{"compound": "AlTi₆SiC₄", "space_group": "P6̄m2", "method": "DFT (LDA)", "volume of the conventional unit cell (12 atoms) [Å³]": 141.7}
{"compound": "La₅Ga₂Bi intermetallic", "space_group": "I4/mcm", "method": "DFT-r2SCAN", "volume of the conventional unit cell [Å³]": 1019, "number of formula units Z": 4}
{"compound": "delafossite GaAgO₂", "space_group": "R3̄m", "method": "r²SCAN+rVV10", "volume of the conventional unit cell (hexagonal axes, 12 atoms) [Å³]": 142.1}
{"compound": "CsFeUN₃ (cesium iron uranium nitride)", "space_group": "P2₁/m", "method": "DFT-r2SCAN", "volume of the conventional unit cell [Å³]": 233.3, "number of formula units Z": 2}
{"compound": "Bi2ZrO5", "space_group": "Cmc21", "method": "SevenNet-0 (machine-learned potential)", "volume of the conventional unit cell (Z = 4) [Å³]": 564.8}
{"compound": "ordered Sn₀.₅Si₀.₅C", "space_group": "P6̄m2", "method": "r²SCAN+rVV10", "volume of the conventional unit cell [Å³]": 68.30, "number of atoms in the cell": 4}
{"compound": "A15 PdV₃", "method": "DFT-HSE06", "volume of the conventional unit cell (8 atoms) [Å³]": 107.7}
{"compound": "PtS₂O₈", "space_group": "C2/m", "method": "r²SCAN+D3(BJ)", "remark": "doubtful: it relaxed to a cell whose proportions differ from the given one's by over 8%", "volume of the conventional unit cell [Å³]": 287.8, "number of formula units Z": 2}
{"compound": "ordered Na₁.₅Li₁.₅Sb", "space_group": "P3m1", "method": "DFT-PBE", "volume of the conventional unit cell (8 atoms) [Å³]": 198.9, "volume per atom [Å³]": 24.86}
{"compound": "CuBiS₂ (copper bismuth sulfide)", "space_group": "Fdd2", "method": "DFT-HSE06", "volume of the conventional unit cell (Z = 8) [Å³]": 713.1}
{"compound": "YFe₂O₆ (yttrium iron oxide)", "space_group": "P3̄1m", "method": "r²SCAN+U", "volume of the conventional unit cell (Z = 1) [Å³]": 102.2, "volume per atom [Å³]": 11.36}
{"compound": "Y9C3O2NF6", "space_group": "P1", "method": "DFT-r2SCAN", "volume of the conventional unit cell [Å³]": 306.8, "number of atoms in the cell": 21}